Simulation summary

* Hf2NbPt [P4/mmm]: r²SCAN width of hyperbolic range 0.00 eV, mean interband ε2 from 800 to 2500 nm 43
* Ca2CuAuGa [Cm]: HSE12s density of states within about 0.4 eV of the Fermi level 0.381 states/eV per atom, energy of mixing from Ca2Cu2Ga and Ca2Au2Ga in the Immm structure -21.82 meV/atom